Computed values

Mg4Au2In [R-3m] / PET-MAD-S 1.6 (machine-learned potential) / unit cell volume (hexagonal axes): 423.6 Å³ / number of atoms in the cell: 21